Computed values

Ba3SbO6 (space group R-3)
functional: PBEsol
density of states within about 0.4 eV of the Fermi energy: 0.803 states/eV per atom

HfVN2 (space group P-6), lattice fixed to that of NbVN2
functional: rev-vdW-DF2
density of states within about 0.4 eV of the Fermi energy: 0.586 states/eV per atom

TiCoAl (space group P63/mmc), Ga-on-Al substitution (site 1 of 2), sublattice concentration 1/12
functional: r2SCAN
remark: doubtful: the average over energy may be far from the value at the Fermi level itself, and can even change the other way
density of states within about 0.4 eV of the Fermi energy: 0.338 states/eV per atom

Mo2GeSi3 (space group P4mm), Pb-on-Ge substitution, sublattice concentration 1/4
functional: HSE06
density of states within about 0.4 eV of the Fermi energy: 0.072 states/eV per atom